Simulation summary

Within DD-RSH-CAM, a Pb_Tl center in Rb3Tl2I5 (C2/m) is found to have a trap level Et − Ev (+1/0) of 3.52 eV, a trap depth Ec − Et (+1/0) of 1.29 eV, a trap level Et − Ev (0/-1) of 3.58 eV, a trap depth Ec − Et (0/-1) of 1.23 eV, a trap level Et − Ev (-1/-2) of 4.27 eV and a trap depth Ec − Et (-1/-2) of 0.54 eV. LaZn5P (P4/mmm) (cell parameters taken from LaPd5P) was studied in GGA-PBEsol, where its theoretical VBM–CBM gap equals 0.00 eV. Within r2SCAN meta-GGA, CaAgIn (Imm2) is found to have a K0 of 52 GPa. Within r2SCAN+U+rVV10, Mn(OH)Cl (Pnma) is found to have a magnetization M of 0.00 μB/atom. AgAuC2N2S2 (Pmn21) was studied in DFT-LDA (remark: doubtful: it includes the strain energy of another functional's geometry), where its ΔE_mix vs. Pnnm AgCNS and Pnnm AuCNS equals 11.85 meV/atom. Within r2SCAN meta-GGA, Mg5Au4Ge (P4/mmm) is found to have a ρλ along the worst axis of 12.6 ×10⁻¹⁶ Ω m². Within r2SCAN meta-GGA, RbP5 (Pmc21) is found to have an electronic band gap at the r2SCAN level without SOC of 1.56 eV. Within r2SCAN with HSE06 band edges, F on O's site in Ba3Nb2O2(PO4)4 (P-1) (site 2i at 0.23 0.57 0.6) is found to have a zero-phonon transition energy for hole capture by the q = 0 defect of 3.47 eV, an E_rel (h⁺ capture at q = 0) of 1.13 eV, an average phonon energy ⟨ħω⟩ for hole trapping at a defect of charge 0 of 96 meV, a lower-bound Huang-Rhys factor for capture of a hole by the defect with charge 0 of 11.8, a classical activation energy for non-radiative capture of a hole by the defect with charge 0 of 1.21 eV and an emission maximum assuming radiative hole capture by a center of charge 0 of 2.34 eV. Within r2SCAN meta-GGA, Co6Ge2P (P-62m) is found to have a CIE L* of 78, a CIELAB red-green coordinate a* of 3, a CIELAB b* of 4 and a metric chroma C*ab of 5. C4H3F2N (Pbca) (at 2 GPa) was studied in rVV10, where its effective mass of electrons equals 0.66 m_0. Mg2Sc2MoWO8 (C2/m) was studied in r2SCAN meta-GGA (remark: not the ground state), where its lowest ω_opt(Γ) (< 0 if imaginary) equals -267.6 cm⁻¹. Within r2SCAN meta-GGA, CdHg3Zn4Te8 (P3m1) is found to have a C13 of 28.01 GPa, a C33 of 82.27 GPa, a C44 of 15.42 GPa, a ν (Hill average) of 0.321, a longitudinal wave velocity of the polycrystalline aggregate of 3.232 km s⁻¹ and an aggregate shear-wave velocity VS of 1.658 km s⁻¹. Within r2SCAN meta-GGA, Sr2Bi2S5 (C2/m) is found to have a mean nearest-neighbour (NN) distance of strontium for a coordination number of 7 of 3.136 angstrom. Within r2SCAN shifted to the HSE06 gap, Ca2NH (calcium nitride hydride) (Fd-3m) is found to have a static refractive index n(0) of 2.17, an ion-clamped dielectric constant of 4.71, a refractive index at 589 nm of 2.31, a direct absorption onset at α = 1 μm⁻¹ of 2.96 eV, a theoretical onset energy in excess of the band gap Eg of 0.52 eV and a direct absorption onset at α = 10 μm⁻¹ of 3.53 eV. CsBaSiO3(OH) (P21) was studied in HSE06 hybrid DFT, where its theoretical direct band gap equals 5.34 eV and its theoretical band-gap energy (incl. SOC) equals 5.34 eV. Mn2TeO6 (Pbcm) was studied in r2SCAN+U, where its total spin moment M_spin with spin–orbit coupling (SOC) equals 8.00 μB per formula unit. Fm-3m TiN(100) on Pm-3m CsCl(110) was studied in r2SCAN+rVV10 with HSE06 band edges (remark: this method failed a lab check: a barrier's change between two metals on one substrate), where its Schottky barrier height for electrons equals 1.84 eV and its Schottky barrier height for holes equals 4.75 eV. Within GGA-PBEsol, SnGe3Si10 (R3m) is found to have a cell volume per atom of 21.4 Å^3/atom. Within HSE06 hybrid DFT, Au2TiAl (Fm-3m) (remark: without LO-TO splitting) is found to have a maximum zone-center phonon frequency (no LO-TO splitting) of 230 cm⁻¹. RbKNaBi (P63mc) was studied in r2SCAN+rVV10, where its absolute value of the nuclear quadrupole coupling constant of potassium equals 0.611 MHz, its highest pure quadrupole resonance frequency of potassium equals 0.306 MHz, its electric field gradient (EFG) Vzz at sodium nuclei equals 1.66 ×10²¹ V/m², its (Vxx − Vyy)/Vzz at the Na site equals 0.00, its absolute value of the nuclear quadrupole coupling constant of sodium equals 4.17 MHz and its highest pure quadrupole resonance frequency of sodium equals 2.08 MHz. Within PBEsol+D3, a neutral Br vacancy in Al2S2ClBr (Cm) (36-atom cell) is found to have a net spin magnetic moment per cell of 1 μ_B and a largest atomic spin magnetic moment of 0.231 μ_B. Within r2SCAN meta-GGA, a HfPtSi(013) slab (Pnma) is found to have a work function φ of 4.36 eV. Within r2SCAN meta-GGA, Sr3Y(BO3)3 (BOYS) (R-3) is found to have a rigidity modulus of 40.4 GPa, a Young's modulus (Y) of 98.8 GPa, a Poisson's ratio of 0.22, a crystal density of 4.23 g cm⁻³, a bulk modulus B of 59.5 GPa and a universal anisotropy index A^U of 0.52. YAgAu2 (Pmmn) was studied in r2SCAN meta-GGA, where its elastic constant C11 equals 146 GPa, its elastic constant C12 equals 82.6 GPa, its elastic constant C13 equals 86.4 GPa, its elastic constant C22 equals 108 GPa, its elastic constant C23 equals 90.9 GPa and its elastic constant C33 equals 159 GPa.